Computed values

## Ta4Co5Sb5 (space group I-4)
r2SCAN meta-GGA results
mh* (ab plane): 3.4 mₑ
c-axis hole mass mh,c: 1.6 mₑ

## Na3InAs2 (space group P21/c)
r2SCAN meta-GGA results
effective hole mass parallel to b: 0.27 mₑ
effective hole mass along a direction 19° from the a axis: 1.1 mₑ
hole eff. mass (19° from ab-plane normal): 2.2 mₑ

## K2PbCoCl6 (space group P-1)
r2SCAN+U+rVV10 results
effective mass of holes at an angle of 16° to [101]: 1.1 mₑ
hole mass mh at 13° off the b-axis: 2.5 mₑ
effective mass of holes at an angle of 17° to [11−1]: 21 mₑ

## CdBeTe2 (space group Cm)
r2SCAN+rVV10 results
effective hole mass parallel to b: 0.17 mₑ
hole eff. mass (25° from ab-plane normal): 0.62 mₑ
effective hole mass mh parallel to [10−1]: 4.2 mₑ

## CsRbGeSe3 (space group C2/m)
r2SCAN+rVV10 results
effective hole mass parallel to b: 1.4 mₑ
hole eff. mass (2° from ab-plane normal): 2.5 mₑ
effective hole mass along a direction 2° from the a axis: 4.9 mₑ

## Li2Ba6Pb3(P4O13)2(P2O7)2 (space group P-1)
r2SCAN meta-GGA results
hole mass mh at 3° off the b-axis: 3.8 mₑ
hole effective mass mh* at 4° from the (100) normal: 11 mₑ

## PbAtBr2 (space group C2/m)
r2SCAN+rVV10 results
effective hole mass parallel to b: 0.51 mₑ
effective mass of holes at an angle of 25° to [101]: 14 mₑ

## Ag2CdGeS4 (space group I-42m)
r2SCAN meta-GGA results
mh* (ab plane): 1.1 mₑ
c-axis hole mass mh,c: 1.0 mₑ

## SrAg2RuCl8 (space group P-1)
r2SCAN+rVV10 results
hole effective mass at 21° from the normal to the ac plane: 5.8 mₑ
effective mass of holes at an angle of 12° to [011]: 9.5 mₑ
effective hole mass along a direction 2° from the a axis: 14 mₑ

## KHg2AlBr4 (space group P1)
r2SCAN+rVV10 results
effective hole mass along a direction 2° from the a axis: 0.17 mₑ
hole mass mh at 12° off the b-axis: 2.9 mₑ
hole eff. mass (12° from ab-plane normal): 3.9 mₑ

## C11H12Cl2 (space group P-1)
r2SCAN+rVV10 results
effective mass of holes at an angle of 13° to [1−1−1]: 1.5 mₑ
effective mass of holes at an angle of 9° to [11−1]: 3.4 mₑ
effective hole mass along a direction 24° from the a axis: 26 mₑ

## KSc(SeO3)2 (space group P63mc)
r2SCAN meta-GGA results
mh* (ab plane): 4.2 mₑ
c-axis hole mass mh,c: 1.8 mₑ

## Sc2I2Cl (space group C2/m)
r2SCAN+rVV10 results
hole eff. mass (4° from ab-plane normal): 1.6 mₑ
effective hole mass parallel to b: 3.1 mₑ
effective hole mass along a direction 4° from the a axis: 7.5 mₑ

## NiS6F2 (space group C2/m)
r2SCAN+rVV10 results
effective mass of holes at an angle of 3° to [10−1]: 0.83 mₑ
hole eff. mass (20° from ab-plane normal): 2.0 mₑ
effective hole mass parallel to b: 4.3 mₑ

## Li2BaTiS4 (space group I-42m)
r2SCAN meta-GGA results
mh* (ab plane): 1.1 mₑ
c-axis hole mass mh,c: 0.93 mₑ

## CuScSe2 (space group C2/m)
r2SCAN meta-GGA results
hole eff. mass (7° from ab-plane normal): 0.41 mₑ
effective hole mass along a direction 7° from the a axis: 0.60 mₑ
effective hole mass parallel to b: 1.1 mₑ

## Cs2VSe3 (space group Cmcm)
r2SCAN+rVV10 results
c-axis hole mass mh,c: 5.0 mₑ

## Mn4O(PO4)2 (space group P21/c)
r2SCAN+U results
hole effective mass along [100]: 2.4 mₑ
effective hole mass parallel to b: 7.9 mₑ

## ZnCl2 (space group P21/c)
r2SCAN+rVV10 results
effective hole mass parallel to b: 3.0 mₑ
effective hole mass along a direction 19° from the a axis: 3.1 mₑ
hole eff. mass (19° from ab-plane normal): 3.3 mₑ

## Tutton salt Cs2Mg(SO4)2·6H2O
r2SCAN meta-GGA results
effective hole mass parallel to b: 22 mₑ
hole effective mass mh* at 19° from the (100) normal: 31 mₑ

## Rb3Pm2SmS6 (space group C2/m)
r2SCAN+rVV10 results
effective hole mass parallel to b: 0.66 mₑ
hole effective mass along [100]: 0.66 mₑ
hole effective mass perpendicular to the ab plane: 3.9 mₑ

## GeBrCl (space group P-1)
r2SCAN+rVV10 results
effective mass of holes at an angle of 3° to [1−10]: 0.59 mₑ
effective mass of holes at 14° to the c-axis: 1.8 mₑ
effective mass of holes at an angle of 27° to [11−1]: 3.8 mₑ

## SrV2O5 (space group Pmmn)
r2SCAN+U results
hole effective mass along [100]: 2.6 mₑ

## C12H13Br2OP (space group Cc)
r2SCAN+rVV10 results
effective mass of holes at an angle of 6° to [10−1]: 5.7 mₑ
effective mass of holes at an angle of 9° to [101]: 28 mₑ
effective hole mass parallel to b: 36 mₑ

## Sr3BiN (space group P63/mmc)
r2SCAN+rVV10 results
mh* (ab plane): 0.55 mₑ
c-axis hole mass mh,c: 0.11 mₑ

## Cs2NdTmSe4 (space group P2/m)
r2SCAN+rVV10 results
hole effective mass along [100]: 0.52 mₑ
effective hole mass parallel to b: 0.54 mₑ
hole effective mass perpendicular to the ab plane: 3.5 mₑ

## C10H6Cl4CuF2N2 (space group P-1)
r2SCAN+rVV10 results
effective hole mass along a direction 10° from the a axis: 15 mₑ
hole effective mass at 10° from the normal to the ac plane: 41 mₑ

## Ca3SbP (space group Pnma)
r2SCAN+rVV10 results
effective hole mass parallel to b: 0.44 mₑ
hole effective mass along [100]: 0.88 mₑ
c-axis hole mass mh,c: 1.7 mₑ

## CuRhF5 (space group C2/c)
r2SCAN+rVV10 results
c-axis hole mass mh,c: 1.8 mₑ
effective mass of holes normal to the (100) plane: 21 mₑ

## YAg2ScO4 (space group P-3m1)
r2SCAN meta-GGA results
mh* (ab plane): 1.7 mₑ
c-axis hole mass mh,c: 4.9 mₑ

## C3H3O3N2Br (space group P21/m)
r2SCAN+rVV10 results
c-axis hole mass mh,c: 1.7 mₑ
effective hole mass parallel to b: 2.4 mₑ

## La2Be2O5 (space group C2/c)
r2SCAN meta-GGA results
effective mass of holes at an angle of 5° to [101]: 0.78 mₑ
effective mass of holes at an angle of 4° to [10−1]: 2.2 mₑ
effective hole mass parallel to b: 10 mₑ